Calculated properties

crystal, space group, functional, result
Ac3MoN5, I4/mcm, DFT (r2SCAN), electron density-of-states effective mass 1.6 m_0; effective density of states for electrons at T = 300 K 5.3e+19 cm^-3; energy separation to the next conduction band 0.46 eV; hole effective mass mp* 0.82 m_0; hole density-of-states effective mass 4.7 m_0; valence-band effective DOS at 300 K 2.6e+20 cm^-3
K2ErIO6, R-3m, DFT (r2SCAN), electron density-of-states effective mass 0.83 m_0; effective density of states for electrons at T = 300 K 1.9e+19 cm^-3; energy separation to the next conduction band 0.98 eV; hole effective mass mp* 5.0 m_0; hole density-of-states effective mass 4.7 m_0; valence-band effective DOS at 300 K 2.6e+20 cm^-3
CuCoF4, I4/mcm, r²SCAN+U, electron density-of-states effective mass 6.0 m_0; effective density of states for electrons at T = 300 K 3.7e+20 cm^-3; CB1–CB2 separation within the CBM spin channel 0.00 eV; energy separation to the opposite-spin conduction band minimum 2.46 eV; hole effective mass mp* 18 m_0; hole density-of-states effective mass 13 m_0
Sr2VO3(PO4), Cm, DFT (r2SCAN), electron density-of-states effective mass 16 m_0; effective density of states for electrons at T = 300 K 1.6e+21 cm^-3; energy separation to the next conduction band 0.00 eV; hole effective mass mp* 9.1 m_0; hole density-of-states effective mass 7.7 m_0; valence-band effective DOS at 300 K 5.4e+20 cm^-3
CdSbS2Cl, Pnma, DFT (r2SCAN), electron density-of-states effective mass 1.1 m_0; effective density of states for electrons at T = 300 K 3e+19 cm^-3; energy separation to the next conduction band 0.00 eV; hole effective mass mp* 2.6 m_0; hole density-of-states effective mass 4.1 m_0; valence-band effective DOS at 300 K 2.1e+20 cm^-3
LiBaCoF6, P21/c, r²SCAN+U, electron density-of-states effective mass 41 m_0; effective density of states for electrons at T = 300 K 6.7e+21 cm^-3; CB1–CB2 separation within the CBM spin channel 0.00 eV; hole effective mass mp* 43 m_0; hole density-of-states effective mass 19 m_0; valence-band effective DOS at 300 K 2.1e+21 cm^-3
Sb2XeF12, P2_1, r²SCAN+rVV10, electron density-of-states effective mass 4.9 m_0; effective density of states for electrons at T = 300 K 2.7e+20 cm^-3; energy separation to the next conduction band 0.00 eV; hole density-of-states effective mass 27 m_0; valence-band effective DOS at 300 K 3.5e+21 cm^-3; ΔE(VB1–VB2) 0.00 eV
Tl2AuInBr6, P1, r²SCAN+rVV10, electron density-of-states effective mass 0.54 m_0; effective density of states for electrons at T = 300 K 9.9e+18 cm^-3; energy separation to the next conduction band 1.26 eV; hole effective mass mp* 1.6 m_0; hole density-of-states effective mass 2.4 m_0; valence-band effective DOS at 300 K 9.2e+19 cm^-3
CaYCuSe2S, Cmcm, DFT (r2SCAN), electron density-of-states effective mass 0.75 m_0; effective density of states for electrons at T = 300 K 1.6e+19 cm^-3; energy separation to the next conduction band 0.37 eV; hole effective mass mp* 1.0 m_0; hole density-of-states effective mass 1.1 m_0; valence-band effective DOS at 300 K 2.8e+19 cm^-3
Mg2Pt3O8, R-3m, DFT (r2SCAN), electron density-of-states effective mass 3.1 m_0; effective density of states for electrons at T = 300 K 1.4e+20 cm^-3; energy separation to the next conduction band 0.38 eV; hole effective mass mp* 2.7 m_0; hole density-of-states effective mass 8.6 m_0; valence-band effective DOS at 300 K 6.3e+20 cm^-3
BePtF6, R-3, DFT (r2SCAN), electron density-of-states effective mass 19 m_0; effective density of states for electrons at T = 300 K 2.1e+21 cm^-3; energy separation to the next conduction band 0.03 eV; hole effective mass mp* 3.6 m_0; hole density-of-states effective mass 7.9 m_0; valence-band effective DOS at 300 K 5.5e+20 cm^-3
BaPb2Cl6, P-31m, r²SCAN+rVV10, electron density-of-states effective mass 0.77 m_0; effective density of states for electrons at T = 300 K 1.7e+19 cm^-3; energy separation to the next conduction band 0.80 eV; hole effective mass mp* 1.9 m_0; hole density-of-states effective mass 1.8 m_0; valence-band effective DOS at 300 K 6.1e+19 cm^-3
tin sesquioxide, R-3, r²SCAN+rVV10, electron density-of-states effective mass 3.9 m_0; effective density of states for electrons at T = 300 K 2e+20 cm^-3; energy separation to the next conduction band 0.66 eV; hole effective mass mp* 0.70 m_0; hole density-of-states effective mass 0.70 m_0; valence-band effective DOS at 300 K 1.5e+19 cm^-3
RaPb3O4, P-62c, DFT (r2SCAN), electron density-of-states effective mass 0.39 m_0; effective density of states for electrons at T = 300 K 6.2e+18 cm^-3; energy separation to the next conduction band 0.39 eV; hole effective mass mp* 1.3 m_0; hole density-of-states effective mass 2.1 m_0; valence-band effective DOS at 300 K 7.5e+19 cm^-3
SeS, P1, r²SCAN+rVV10, electron density-of-states effective mass 1.4 m_0; effective density of states for electrons at T = 300 K 4.3e+19 cm^-3; energy separation to the next conduction band 0.04 eV; hole effective mass mp* 0.60 m_0; hole density-of-states effective mass 1.7 m_0; valence-band effective DOS at 300 K 5.6e+19 cm^-3
Ca2(Cl2)(SO4)2, C2/m, DFT (r2SCAN), electron density-of-states effective mass 4.3 m_0; effective density of states for electrons at T = 300 K 2.2e+20 cm^-3; energy separation to the next conduction band 4.43 eV; hole effective mass mp* 3.7 m_0; hole density-of-states effective mass 6.5 m_0; valence-band effective DOS at 300 K 4.2e+20 cm^-3